First-principles data

Formula  Symmetry  Functional  Result
CuAl2Si2O7F2  Pnma  DFT-r2SCAN  mean onsite force constant of the copper atoms 240 N/m; mean onsite force constant of the aluminum atoms 356 N/m; mean onsite force constant of the silicon atoms 727 N/m; mean onsite force constant of the oxygen atoms 349 N/m; mean onsite force constant of the fluorine atoms 188 N/m
Ba2AuScO6  Fm-3m  DFT-r2SCAN  mean onsite force constant of the barium atoms 113 N/m; mean onsite force constant of the gold atoms 707 N/m; mean onsite force constant of the scandium atoms 203 N/m; mean onsite force constant of the oxygen atoms 170 N/m